Calculated properties

With r²SCAN+rVV10, we obtain for Cs₃Pr₂ScSe₆ [C2/m] an electron density of states mass of 1.3 m_e, an effective density of conduction states at 300 K of 3.7e+19 per cm³, a distance to the next conduction band of 0.37 eV, a hole mass of 0.81 m_e, a hole density of states mass of 1.4 m_e and an effective density of valence states at 300 K of 4.1e+19 per cm³.
With r²SCAN+rVV10, we obtain for CsRbSiS₃ [C2/m] an electron density of states mass of 1.7 m_e, an effective density of conduction states at 300 K of 5.4e+19 per cm³, a distance to the next conduction band of 0.53 eV, a hole mass of 6.1 m_e, a hole density of states mass of 9.5 m_e and an effective density of valence states at 300 K of 7.3e+20 per cm³.
Calculations on CsAgBrCl [P4/nmm] with r²SCAN+rVV10 yield an electron density of states mass of 0.32 m_e, an effective density of conduction states at 300 K of 4.5e+18 per cm³, a distance to the next conduction band of 0.48 eV, a hole mass of 1.1 m_e, a hole density of states mass of 4.3 m_e and an effective density of valence states at 300 K of 2.2e+20 per cm³.
With r2SCAN, we obtain for Na6Mo10O33 [P-1] an electron density of states mass of 7.1 m_e, an effective density of conduction states at 300 K of 4.8e+20 per cm³, a distance to the next conduction band of 0.00 eV, a hole mass of 9.9 m_e, a hole density of states mass of 6.8 m_e and an effective density of valence states at 300 K of 4.5e+20 per cm³.
Calculations on Be2Si2AsP3 [C2] with r2SCAN yield an electron density of states mass of 0.41 m_e, an effective density of conduction states at 300 K of 6.7e+18 per cm³, a distance to the next conduction band of 0.23 eV, a hole mass of 0.41 m_e, a hole density of states mass of 1.3 m_e and an effective density of valence states at 300 K of 3.6e+19 per cm³.
Calculations on LiUO₂(PO₄) [P-1] with r2SCAN yield an electron density of states mass of 25 m_e, an effective density of conduction states at 300 K of 3.2e+21 per cm³, a distance to the next conduction band of 0.16 eV, a hole mass of 4.9 m_e, a hole density of states mass of 4.6 m_e and an effective density of valence states at 300 K of 2.5e+20 per cm³.
Calculations on Ag₂Cd₃(P₂O₇)₂ [P-1] with r2SCAN yield an electron density of states mass of 0.44 m_e, an effective density of conduction states at 300 K of 7.4e+18 per cm³, a distance to the next conduction band of 1.93 eV, a hole mass of 5.2 m_e, a hole density of states mass of 8.7 m_e and an effective density of valence states at 300 K of 6.5e+20 per cm³.
With r2SCAN, we obtain for La₂O₂Se [I4/mmm] an electron density of states mass of 1.6 m_e, an effective density of conduction states at 300 K of 5.1e+19 per cm³, a distance to the next conduction band of 0.16 eV, a hole mass of 0.81 m_e, a hole density of states mass of 4.2 m_e and an effective density of valence states at 300 K of 2.2e+20 per cm³.
Calculations on Ra3ZnGe2O8 [P-3m1] with r2SCAN yield an electron density of states mass of 0.32 m_e, an effective density of conduction states at 300 K of 4.6e+18 per cm³, a distance to the next conduction band of 2.25 eV, a hole mass of 4.1 m_e, a hole density of states mass of 9.3 m_e and an effective density of valence states at 300 K of 7.1e+20 per cm³.
Calculations on Ba₃Pr₂UAs₆ [C2/m] with r²SCAN+rVV10 yield an electron density of states mass of 9.7 m_e, an effective density of conduction states at 300 K of 7.6e+20 per cm³, a distance to the next conduction band of 0.08 eV, a hole mass of 1.1 m_e, a hole density of states mass of 2.2 m_e and an effective density of valence states at 300 K of 8.1e+19 per cm³.
With r²SCAN+U+rVV10, we obtain for KSr₂MnBr₈ [P2/m] an electron density of states mass of 7.9 m_e, an effective density of conduction states at 300 K of 5.6e+20 per cm³, a distance to the next conduction band of its spin of 2.83 eV, a hole mass of 8.3 m_e, a hole density of states mass of 8.2 m_e and an effective density of valence states at 300 K of 5.9e+20 per cm³.
Calculations on TlCu₂AsBr₆ [R-3] with r²SCAN+rVV10 yield an electron density of states mass of 0.68 m_e, an effective density of conduction states at 300 K of 1.4e+19 per cm³, a distance to the next conduction band of 0.25 eV, a hole mass of 4.4 m_e, a hole density of states mass of 15 m_e and an effective density of valence states at 300 K of 1.5e+21 per cm³.
With r2SCAN, we obtain for CsRhMo2O8 [C2/m] an electron density of states mass of 3.4 m_e, an effective density of conduction states at 300 K of 1.6e+20 per cm³, a distance to the next conduction band of 0.55 eV, a hole mass of 2.9 m_e, a hole density of states mass of 9.9 m_e and an effective density of valence states at 300 K of 7.8e+20 per cm³.
Calculations on Sr₄HfP₄ [P-43n] with r²SCAN+rVV10 yield an electron density of states mass of 1.0 m_e, an effective density of conduction states at 300 K of 2.6e+19 per cm³, a distance to the next conduction band of 0.00 eV, a hole mass of 3.0 m_e, a hole density of states mass of 5.5 m_e and an effective density of valence states at 300 K of 3.3e+20 per cm³.
With r²SCAN+rVV10, we obtain for C₁₆H₁₀O₆ [P2₁/c] an electron density of states mass of 5.3 m_e, an effective density of conduction states at 300 K of 3e+20 per cm³, a distance to the next conduction band of 0.00 eV, a hole mass of 9.1 m_e, a hole density of states mass of 9.0 m_e and an effective density of valence states at 300 K of 6.8e+20 per cm³.
Calculations on LiRhO₂ [Fd-3m] with r2SCAN yield an electron density of states mass of 3.6 m_e, an effective density of conduction states at 300 K of 1.7e+20 per cm³, a distance to the next conduction band of 0.00 eV, a hole mass of 7.6 m_e, a hole density of states mass of 17 m_e and an effective density of valence states at 300 K of 1.8e+21 per cm³.
Calculations on RbAuCl₂ [P6₃/mmc] with r²SCAN+rVV10 yield an electron density of states mass of 0.79 m_e, an effective density of conduction states at 300 K of 1.7e+19 per cm³, a distance to the next conduction band of 0.64 eV, a hole mass of 3.3 m_e, a hole density of states mass of 9.2 m_e and an effective density of valence states at 300 K of 7e+20 per cm³.
Calculations on Cs₂AgPuCl₆ [Fm-3m] with r²SCAN+rVV10 yield an electron density of states mass of 5.7 m_e, an effective density of conduction states at 300 K of 3.4e+20 per cm³, a distance to the next conduction band of its spin of 0.04 eV, a distance to the conduction bottom of the other spin of 1.62 eV, a hole density of states mass of 25 m_e and an effective density of valence states at 300 K of 3.2e+21 per cm³.
With r²SCAN+rVV10, we obtain for C4H14Br4N2Sn [P21/c] an electron density of states mass of 3.0 m_e, an effective density of conduction states at 300 K of 1.3e+20 per cm³, a distance to the next conduction band of 0.00 eV, a hole mass of 9.1 m_e, a hole density of states mass of 9.1 m_e and an effective density of valence states at 300 K of 6.9e+20 per cm³.
With r2SCAN, we obtain for CuInTeO₆ [P4₂nm] an electron density of states mass of 7.5 m_e, an effective density of conduction states at 300 K of 5.2e+20 per cm³, a distance to the next conduction band of its spin of 0.00 eV, a hole mass of 2.0 m_e, a hole density of states mass of 1.8 m_e and an effective density of valence states at 300 K of 6.3e+19 per cm³.
Calculations on Cu₂ScAlO₄ [P-3m1] with r2SCAN yield an electron density of states mass of 0.73 m_e, an effective density of conduction states at 300 K of 1.5e+19 per cm³, a distance to the next conduction band of 1.41 eV, a hole mass of 2.7 m_e, a hole density of states mass of 17 m_e and an effective density of valence states at 300 K of 1.7e+21 per cm³.
Calculations on Mg₂In₃CrS₈ [R-3m] with r2SCAN yield an electron density of states mass of 2.9 m_e, an effective density of conduction states at 300 K of 1.3e+20 per cm³, a distance to the next conduction band of its spin of 0.32 eV, a hole mass of 2.0 m_e, a hole density of states mass of 5.2 m_e and an effective density of valence states at 300 K of 3e+20 per cm³.
With r2SCAN, we obtain for K₃Na(SO₄)₂ [P-3m1] an electron density of states mass of 0.51 m_e, an effective density of conduction states at 300 K of 9.3e+18 per cm³, a distance to the next conduction band of 2.11 eV, a hole mass of 7.1 m_e, a hole density of states mass of 21 m_e and an effective density of valence states at 300 K of 2.5e+21 per cm³.
Calculations on RbMgMoF₆ [Imma] with r²SCAN+U yield an electron density of states mass of 0.71 m_e, an effective density of conduction states at 300 K of 1.5e+19 per cm³, a distance to the next conduction band of its spin of 0.47 eV, a distance to the conduction bottom of the other spin of 0.08 eV, a hole mass of 4.2 m_e and a hole density of states mass of 4.5 m_e.
With r2SCAN, we obtain for LaCoH₆ [R-3m] an electron density of states mass of 2.5 m_e, an effective density of conduction states at 300 K of 9.8e+19 per cm³, a distance to the next conduction band of 1.64 eV, a hole mass of 9.6 m_e, a hole density of states mass of 35 m_e and an effective density of valence states at 300 K of 5.1e+21 per cm³.
Calculations on CsCdZnCl₅ [C2/c] with r²SCAN+rVV10 yield an electron density of states mass of 0.46 m_e, an effective density of conduction states at 300 K of 7.9e+18 per cm³, a distance to the next conduction band of 1.66 eV, a hole mass of 4.2 m_e, a hole density of states mass of 8.2 m_e and an effective density of valence states at 300 K of 5.8e+20 per cm³.